| compound | symmetry | system | theory | remark | result |
|---|---|---|---|---|---|
| orthorhombic CoReB | Pnma | double counting: fixed, bands: r2scan, kelvin: 600 | r2SCAN+DMFT at 600 K with a fixed double counting | - | minimum of the magnetic-ion character at the VBM and at the CBM (DMFT, 0 if gapless or if the gap is set by a wide band) 0.00 % |
| Sr2Co2O5 | C2 | - | r2SCAN+U shifted to the HSE06 gap | - | direct optical absorption onset E<sub>onset</sub> at 1 μm⁻¹ 3.58 eV; theoretical absorption edge offset above E<sub>g</sub> 0.09 eV; direct optical absorption onset E<sub>onset</sub> at 10 μm⁻¹ 3.74 eV; coefficient of direct absorption for 589 nm light 0.00 per μm; ideal PCE at 0.5 μm absorber thickness (direct transitions only) 0.9 % |
| triclinic Zr<sub>2</sub>Hf<sub>4</sub>Mg<sub>3</sub>N<sub>3</sub> | P-1 | - | PET-OMAD-S (machine-learned potential) | - | cell volume per atom 17 Å³/atom |
| rhombohedral AmCm<sub>4</sub>O<sub>10</sub> | R-3m | - | hybrid DFT (HSE06) | - | theoretical bandgap 0.0 eV |
| Ba2Mg4Bi3Sb | P3m1 | - | DFT (r2SCAN) | - | volumetric mass density 5.50 g/cm3; ΔE vs. competing phases 1 meV/atom; cohesive energy (E<sub>coh</sub>) 2.87 eV/atom |
| rhombohedral Al<sub>10</sub>ZnO<sub>16</sub> | R3m | - | DFT (r2SCAN) | - | barrier height for polarisation switching, upper bound 311 meV/atom; polar well depth ΔE per atom (upper bound) 161 meV/atom; excess energy of the non-polar reference phase over the polar crystal 161 meV/atom |
| orthorhombic InPdSb | Fmmm | - | MACE-MPA-0 (machine-learned potential) | - | lowest optical phonon frequency at Γ (imaginary shown as negative) 36.41 cm^-1 |
| monoclinic Ti<sub>5</sub>GaS<sub>8</sub> | C2/m | - | hybrid DFT (HSE06) | - | theoretical direct gap E<sub>g</sub>^dir 0.63 eV |
| tetragonal Nb<sub>3</sub>Si<sub>2</sub>(110) deposited on cubic Ca<sub>3</sub>BiN(110) | - | - | r2SCAN+rVV10 | - | minimum atom–atom distance between film and substrate 1.90 Å; potential step due to the interface dipole 2.78 eV |
| CaRuIrGe2 | I-4m2 | - | DFT (r2SCAN) | metallic, and in good metals electrons carry most of the heat | Pugh's ductility index (B/G) 1.87; longitudinal speed of sound 4.88 km/s; transverse elastic wave velocity v<sub>t</sub> 2.73 km/s; Debye sound velocity v<sub>D</sub> 3.03 km/s; Debye temperature T<sub>D</sub> 345 K; glass limit of κ<sub>lat</sub> 0.84 W/(m K) |
| monoclinic BaSi<sub>7</sub>N<sub>10</sub> | Pc | Pr-for-Ba substitution | hybrid DFT (HSE06) | 4f levels left out | (+/0) donor level above the valence band 3.82 eV; (+/0) donor level below the conduction band 1.45 eV; (0/-) acceptor level above the valence band 4.43 eV; (0/-) acceptor level below the conduction band 0.85 eV; (-/2-) double acceptor level above the valence band 4.69 eV; (-/2-) double acceptor level below the conduction band 0.58 eV |
| orthorhombic Ga<sub>3</sub>ZnTi<sub>4</sub> | Fmmm | - | DFT (r2SCAN) | - | unscreened free-carrier plasma energy ħω_p 4.09 eV; minimum unscreened ħω_p over polarizations 3.42 eV; lowest plasmon energy 16.20 eV; solar energy absorption of an opaque layer 46 %; fraction of daylight transmitted by a 10-nm-thick film 27 %; width of the photon-energy range with hyperbolic dispersion 0.00 eV |
| monoclinic AlCa<sub>3</sub>N<sub>3</sub> | P2<sub>1</sub>/c | (001) slab | DFT (r2SCAN) | - | surface energy σ 1.1 J/m² |
| hexagonal CoHf<sub>6</sub>Si<sub>2</sub> | P-62m | - | DFT (r2SCAN) | - | DOS(E<sub>F</sub>) (with SOC) 0.81 per eV per atom; cohesive energy E<sub>c</sub> including the spin-orbit interaction 6.10 eV/atom |
| Rh3Ni | R-3m | - | TM | - | theoretical bandgap 0.0 eV |
| monoclinic Dy<sub>4</sub>Po<sub>3</sub>S<sub>4</sub> | C2/m | - | r2SCAN+rVV10 | - | number of 5d electrons per dysprosium atom in filled states 1.9; number of 6p electrons per polonium atom in filled states 4.3; centre of gravity of the occupied Po 6p states with respect to the top of the valence band -1.90 eV; number of 3p electrons per sulfur atom in filled states 4.7; centre of gravity of the occupied S 3p states with respect to the top of the valence band -2.78 eV |
| rhombohedral boron nitride | - | - | r2SCAN+rVV10 | - | average Bader volume per B atom 1.9 Å^3; average Bader volume per N atom 15.8 Å^3 |
| rhombohedral Be<sub>2</sub>Cd<sub>2</sub>S<sub>3</sub>Se | R3m | -1.5% [1-100] uniaxial strain | r2SCAN+rVV10 | - | strain-induced change in total energy 1.024 meV/atom; stress along the uniaxial loading direction (positive for tension) -1.086 GPa |
| rhombohedral trinickel carbide (Ni<sub>3</sub>C) | R-3c | under biaxial strain of +2.4% in the (0001) plane | DFT (r2SCAN) | - | cell volume per atom 10 Å³/atom |
| Zr2Pd2Au | Cmcm | - | DFT (r2SCAN) | - | DOS(E<sub>F</sub>) (with SOC) 0.57 per eV per atom |
| KScP2S6 | Fdd2 | - | r2SCAN+rVV10 | - | effective mass of holes in the c direction 2.3 m₀; effective hole mass parallel to b 3.2 m₀; effective mass of holes in the a direction 4.0 m₀ |
| monoclinic Cr<sub>3</sub>CsS<sub>5</sub> | C2/m | - | DFT (r2SCAN) | - | onset of opposite-spin states below the top of the valence band 0.23 eV; CBM offset between the two spin channels 0.06 eV |
| tetragonal Bi<sub>2</sub>Mg<sub>2</sub>Sr | I4/mmm | under biaxial strain of -2% in the (001) plane | DFT-PBEsol | - | lowest optical phonon frequency at Γ (imaginary shown as negative) 63.01 cm^-1 |
| triclinic IrP<sub>3</sub>O<sub>9</sub> | P-1 | (01-1) slab, O termination above P | DFT (r2SCAN) | - | electron work function 7.5 eV |
| C5H6OS2 | P21/c | - | r2SCAN+rVV10 shifted to the HSE06 gap | - | long-wavelength index of refraction 1.85; optical dielectric constant 3.42; index of refraction at 589 nm 1.90; zero-frequency electronic birefringence Δn(0) 0.380; 589 nm birefringence 0.425; Abbe no. 24 |
| tetragonal CuYOSe | P4/nmm | vanadium-for-Cu substitution | DD-RSH-CAM | - | (2+/+) double donor level below the conduction band 2.65 eV; (+/0) donor level above the valence band 2.26 eV; (+/0) donor level below the conduction band 0.75 eV; (0/-) acceptor level above the valence band 2.63 eV |
| tetragonal SnNbBa<sub>2</sub>O<sub>6</sub> | P4/mmm | - | DFT (r2SCAN) | - | bulk modulus 102 GPa |
| tetragonal Ga<sub>2</sub>ZnSiAs<sub>4</sub> | I-42m | - | r2SCAN with spin–orbit coupling | - | 600 K conductivity-to-relaxation-time ratio (undoped) 4.2e-05 ×10¹⁸ per Ω m s; 900 K conductivity-to-relaxation-time ratio (undoped) 0.0043 ×10¹⁸ per Ω m s |
| monoclinic GaBa<sub>3</sub>N<sub>3</sub> | P2<sub>1</sub>/c | temperature: 900, bands: hse06, carriers: electrons, doping: 19 | strained cells' levels (r2SCAN, without spin-orbit coupling) | - | deformation potential Ξ of the conduction band 1.8 eV |
| Be2Zn3Se4Te | R3m | - | DFT (r2SCAN) | - | lowest optical phonon frequency at Γ (imaginary shown as negative) 41.05 cm^-1; isotropic average of the lattice thermal conductivity tensor at room temperature 15.40 W/(m K); phonon thermal conductivity perpendicular to the c-axis at room temperature 17.37 W/(m K); mean κ<sub>lat</sub> of the monoisotopic crystal at room temperature 16.45 W/(m K) |
| monoclinic Sc<sub>2</sub>BiSe<sub>5</sub> | C2/m | - | r2SCAN+rVV10 | - | magnetic moment per atom 0.0 Bohr magnetons per atom |
| orthorhombic AlGd<sub>3</sub>O<sub>6</sub> | Cmc2<sub>1</sub> | - | r2SCAN+rVV10 | the magnetic order is undecided | maximum on-site magnetic moment 6.85 μ_B; saturation magnetization 0.60 T; energy of the lowest non-ferromagnetic order relative to the ferromagnetic state -4 meV per magnetic atom |